Simulation summary

Formula  Symmetry  Functional  Unit cell volume (hexagonal axes) [Å³]  Number of formula units Z
SiGe7  R3, rhombohedral  SevenNet-l3i5 (machine-learned potential)  513.5  3